DFT results

r2SCAN run on RuAgO₃ [R3̄] (remark: without LO-TO splitting) finished: highest optical phonon frequency at Γ = 623 1/cm
r2SCAN run on β-FeB (remark: without LO-TO splitting) finished: highest optical phonon frequency at Γ = 804 1/cm